Simulation summary

crystal & space group & system & method & result \\
\hline
chalcopyrite lithium aluminum telluride & - & - & diffusion Monte Carlo on cohesion (with LDA's fixed nodes, against r2SCAN+rVV10) & DMC correction to the cohesive energy -0.04 eV per atom \\
orthorhombic RuCo6Ni2 & Immm & - & MACE-MPA-0 (machine-learned potential) & lowest optical phonon frequency at Γ (imaginary shown as negative) 100.4 cm^-1 \\
Zn4O3S & I-42m & holes & r2SCAN + SOC & maximum power factor per unit relaxation time (PF/τ) at 300 K 21 ×10¹⁰ W/(m K² s); maximum power factor per unit relaxation time (PF/τ) at 600 K 56 ×10¹⁰ W/(m K² s); maximum power factor per unit relaxation time (PF/τ) at 900 K 82 ×10¹⁰ W/(m K² s) \\
Ca2ScTaO6 & P21/m & - & DFT-r2SCAN & formation energy -3.48 eV per atom \\
monoclinic C8H10K2N2Zn & C2/c & - & r2SCAN+rVV10 shifted to the HSE06 gap & refractive index in the long-wavelength limit 1.62; high-frequency relative permittivity 2.61; refractive index n (λ = 589 nm) 1.64; optical birefringence (λ → ∞) 0.045; birefringence value (Δn) at λ = 589 nm 0.049; V_d 35 \\
tetragonal CeCdV2O8 & I-4m2 & - & DFT-r2SCAN & electron effective mass m* 36.00 m0 \\
LaNiSi & I41md & - & MACE-MPA-0 (machine-learned potential) & lowest optical phonon frequency at Γ (imaginary shown as negative) 60.59 cm^-1 \\
orthorhombic K2CuP & Cmcm & n-type conduction & HSE06 + SOC & thermoelectric power (TEP) at 900 K with doping of 1e+18 per cubic centimetre -556 uV/K; thermoelectric power (TEP) at 900 K with doping of 1e+19 per cubic centimetre -360 uV/K; thermoelectric power (TEP) at 900 K with doping of 1e+20 per cubic centimetre -181 uV/K; thermoelectric power (TEP) at 900 K with doping of 1e+21 per cubic centimetre -85 uV/K \\